{"formula": "antiperovskite Mn3PdN", "sg": "Pm-3m", "xc": "r²SCAN", "mean Bader charge (Mn) [e]": 0.92, "mean Bader charge (Pd) [e]": -1.11, "mean Bader charge (N) [e]": -1.65}
{"formula": "Y2Ti3Sn4", "sg": "Pnma", "xc": "r²SCAN", "mean Bader charge (Y) [e]": 1.55, "mean Bader charge (Ti) [e]": 1.10, "mean Bader charge (Sn) [e]": -1.60}
{"formula": "PbHgNpBr6", "sg": "P-31c", "xc": "r²SCAN+rVV10", "mean Bader charge (Pb) [e]": 1.21, "mean Bader charge (Hg) [e]": 0.07, "mean Bader charge (Np) [e]": 2.11, "mean Bader charge (Br) [e]": -0.57}
{"formula": "BaIrGe2", "sg": "Cmcm", "xc": "r²SCAN", "mean Bader charge (Ba) [e]": 1.26, "mean Bader charge (Ir) [e]": -1.07, "mean Bader charge (Ge) [e]": -0.10}
{"formula": "Sr2PtGa7", "sg": "P-4m2", "xc": "r²SCAN", "mean Bader charge (Sr) [e]": 1.38, "mean Bader charge (Pt) [e]": -1.24, "mean Bader charge (Ga) [e]": -0.22}
{"formula": "CaPd2Au5", "sg": "Pbam", "xc": "r²SCAN", "mean Bader charge (Ca) [e]": 1.39, "mean Bader charge (Pd) [e]": -0.09, "mean Bader charge (Au) [e]": -0.24}
{"formula": "SmHP4O12", "sg": "P-1", "xc": "r²SCAN", "mean Bader charge (Sm) [e]": 2.40, "mean Bader charge (H) [e]": 0.68, "mean Bader charge (P) [e]": 3.89, "mean Bader charge (O) [e]": -1.55}
{"formula": "Ca3PdGa3", "sg": "C2/m", "xc": "r²SCAN", "mean Bader charge (Ca) [e]": 1.35, "mean Bader charge (Pd) [e]": -1.19, "mean Bader charge (Ga) [e]": -0.95}
{"formula": "NaPb2BiSe4", "sg": "P2/m", "xc": "r²SCAN+rVV10", "mean Bader charge (Na) [e]": 0.85, "mean Bader charge (Pb) [e]": 0.95, "mean Bader charge (Bi) [e]": 1.14, "mean Bader charge (Se) [e]": -0.97}
{"formula": "CsYTiSe4", "sg": "P21/m", "xc": "r²SCAN+rVV10", "mean Bader charge (Cs) [e]": 0.82, "mean Bader charge (Y) [e]": 1.98, "mean Bader charge (Ti) [e]": 1.65, "mean Bader charge (Se) [e]": -1.11}
{"formula": "Hf4PdCuP2", "sg": "Pm", "xc": "r²SCAN", "mean Bader charge (Hf) [e]": 1.54, "mean Bader charge (Pd) [e]": -1.64, "mean Bader charge (Cu) [e]": -1.24, "mean Bader charge (P) [e]": -1.64}
{"formula": "Ba3SrNi2", "sg": "C2/m", "xc": "r²SCAN+rVV10", "mean Bader charge (Ba) [e]": 0.61, "mean Bader charge (Sr) [e]": 0.56, "mean Bader charge (Ni) [e]": -1.14}
{"formula": "Nb14RhPd", "sg": "Cmmm", "xc": "r²SCAN", "mean Bader charge (Nb) [e]": 0.19, "mean Bader charge (Rh) [e]": -1.41, "mean Bader charge (Pd) [e]": -1.28}
{"formula": "LaHfPt", "sg": "P4/nmm", "xc": "r²SCAN", "mean Bader charge (La) [e]": 1.21, "mean Bader charge (Hf) [e]": 1.53, "mean Bader charge (Pt) [e]": -2.74}
{"formula": "Cd2Cl3F", "sg": "C2/m", "xc": "r²SCAN+rVV10", "mean Bader charge (Cd) [e]": 1.28, "mean Bader charge (Cl) [e]": -0.60, "mean Bader charge (F) [e]": -0.77}
{"formula": "CaPtIn", "sg": "Pnma", "xc": "r²SCAN", "mean Bader charge (Ca) [e]": 1.40, "mean Bader charge (Pt) [e]": -1.66, "mean Bader charge (In) [e]": 0.26}